Simulation summary

## LuScIn4S8 in C2/m
HISS results
volume: 23.6 Å^3/atom

## Os2As2TeSe in P-1
MS-B86bl results
directionally averaged hole effective mass (harmonic mean): 0.557 m_e

## La11Co4In9 in P2/m
DFT (r2SCAN) results
La–Co nearest-neighbor distance: 2.86 Å
Co–In nearest-neighbor distance: 2.93 Å
La–In nearest-neighbor distance: 3.33 Å

## CaYCuSTe2 in Cmcm, Bi substituting for Te, 1 in 12
hybrid DFT (HSE06) results
calculated energy gap between occupied and unoccupied states: 0.000 eV

## YScSe2O6F2 in Pm, biaxial ε∥ = -0.8%, (010) plane
HSE06+BSE results
ground-state direct-exciton binding energy: 1.171 eV
E_opt (first bright exciton): 3.995 eV
BSE refractive index at 589 nm: 1.920

## CaCuF4 in Cmc21
r²SCAN shifted to the HSE06 gap results
long-wavelength index of refraction: 1.51
electronic dielectric constant: 2.29
RI at 589 nm: 1.53
birefringence in the long-wavelength limit: 0.097
birefringence at 589 nm: 0.106
Abbe value: 41

## Rb3BiF6 in R3
r²SCAN+D3(BJ) results
remark: doubtful: it includes the strain energy of another functional's geometry
heat of formation: -2.84 eV atom⁻¹

## Nb3TeI7 in P3m1
r²SCAN with spin–orbit coupling results
remark: The undoped crystal's own electrons and holes change the coefficient by 10 μV/K or more up to 10¹⁹ per cm³ at 600 K and up to 10²⁰ at 900 K, and the second set's often at heavier doping and lower temperature too. Those values, of which some even have their sign reversed, hang on the gap, and on giving electrons and holes the same relaxation time. r2SCAN usually makes a gap too narrow. HSE06 gives these bands a gap of 1.08 eV
undoped electrical conductivity over relaxation time along the a axis at room temperature: 2.2e-05 ×10¹⁸ per Ω m s
undoped electrical conductivity over relaxation time along the a axis at 600 K: 0.014 ×10¹⁸ per Ω m s
undoped electrical conductivity over relaxation time along the a axis at 900 K: 0.14 ×10¹⁸ per Ω m s
intrinsic c-axis conductivity per unit relaxation time (σc/τ) at room temperature: 4.9e-05 ×10¹⁸ per Ω m s
intrinsic c-axis conductivity per unit relaxation time (σc/τ) at T = 600 K: 0.043 ×10¹⁸ per Ω m s
intrinsic c-axis conductivity per unit relaxation time (σc/τ) at T = 900 K: 0.47 ×10¹⁸ per Ω m s